## Mo2SbS2 (P2_1/m, No. 11)
PET-OMAD-S (machine-learned potential) results
unit cell volume (Z = 2): 183.8 Å³

## Zn5S2Se2Te (R3m, No. 160)
PBEsol results
unit cell volume (hexagonal axes): 545.7 Å³
number of atoms in the cell: 30

## InNaSc2Se4 (P2/m, No. 10)
PBEsol results
unit cell volume: 188.3 Å³
number of atoms in the cell: 8
volume per atom: 23.54 Å³

## InFe2Y2 (Cmmm, No. 65)
PBEsol results
unit cell volume: 200.4 Å³
number of atoms in the cell: 10
volume per atom: 20.04 Å³

## ε-FeSi-type nickel monosilicide
LDA results
unit cell volume: 87.58 Å³
number of atoms in the cell: 8

## Mo6SbS8 (R-3)
GFN1-xTB (tight binding) results
unit cell volume (hexagonal axes): 830.5 Å³
number of atoms in the cell: 45

## L12 CoNi3 (Pm-3m)
SevenNet-l3i5 (machine-learned potential) results
unit cell volume: 43.38 Å³
number of atoms in the cell: 4

## rutile tungsten(IV) oxide (P4_2/mnm, No. 136)
r2SCAN+SOC results
unit cell volume: 65.98 Å³
number of atoms in the cell: 6

## Bi24AgSb7Se48 (Cm, No. 8)
r2SCAN+rVV10 results
unit cell volume: 4666 Å³
number of atoms in the cell: 160

## MgCd3S2Se2 (R-3m)
r²SCAN results
unit cell volume (hexagonal axes): 503.6 Å³
number of formula units Z: 3

## AlB3As4 (P-6m2)
PBE+D3(BJ) results
unit cell volume (Z = 1): 158.4 Å³

## AlPt (R-3m, No. 166)
MACE-MPA-0 (machine-learned potential) results
unit cell volume (hexagonal axes): 90.17 Å³
number of formula units Z: 3

## nitrogen(IV) oxide (Im-3, No. 204)
PET-MAD-S 1.6+D3(BJ) (machine-learned potential) results
unit cell volume: 461.9 Å³
number of formula units Z: 12

## RbAgC3N3 (C222, No. 21)
r²SCAN results
unit cell volume: 1168 Å³
number of formula units Z: 4

## Ag3LiNa2C6 (R32, No. 155)
PET-OMat-S+D3(BJ) (machine-learned potential) results
unit cell volume (hexagonal axes, 36 atoms): 693.1 Å³

## wurtzite indium mononitride
LDA results
unit cell volume: 59.78 Å³
number of atoms in the cell: 4

## LiCoO2 (R3m)
r2SCAN+U results
unit cell volume (hexagonal axes): 98.76 Å³
number of atoms in the cell: 12

## Zr2FeNiSb2 (I-42d)
r²SCAN results
unit cell volume: 451.7 Å³
number of atoms in the cell: 24

## Eu2PtSbCl (R3m)
r²SCAN results
unit cell volume (hexagonal axes): 408.9 Å³
number of formula units Z: 3

## tricalcium uranate (R-3, No. 148)
r²SCAN results
unit cell volume (hexagonal axes, Z = 6): 913.8 Å³

## Zr4CoPt (I422)
r²SCAN results
unit cell volume (Z = 2): 233.3 Å³

## Pt8Hf (I4/mmm, No. 139)
PET-MAD-S 1.6 (machine-learned potential) results
unit cell volume: 282.5 Å³
number of formula units Z: 2

## Al3NaO6H2 (R-3m, No. 166)
r²SCAN results
unit cell volume (hexagonal axes): 295.6 Å³
number of atoms in the cell: 36
volume per atom: 8.210 Å³

## CsClF6 (R-3m, No. 166)
LDA results
unit cell volume (hexagonal axes, Z = 3): 378.6 Å³

## In5P2As2Sb (I-4m2, No. 119)
PBEsol results
unit cell volume: 564.4 Å³
number of formula units Z: 2

## ZrIn2BaSe6 (P-1, No. 2)
r²SCAN results
unit cell volume (Z = 2): 639.4 Å³

## Y2Ba2S5 (C2/m, No. 12)
r²SCAN results
unit cell volume: 1008 Å³
number of atoms in the cell: 36

## Li2MnGeSe4 (Pmn21)
r²SCAN results
unit cell volume: 384.0 Å³
number of formula units Z: 2

## SbSe2 (R-3m, No. 166)
r2SCAN+D3(BJ) results
unit cell volume (hexagonal axes, Z = 6): 480.1 Å³

## Ir3NiSi2 (Fmmm)
MACE-MPA-0 (machine-learned potential) results
unit cell volume (48 atoms): 694.9 Å³

## hafnium titanate (Cmmm, No. 65)
r²SCAN results
unit cell volume: 137.0 Å³
number of atoms in the cell: 12

## ScInO3 (R3c, No. 161)
MACE-MPA-0 (machine-learned potential) results
unit cell volume (hexagonal axes, 30 atoms): 378.7 Å³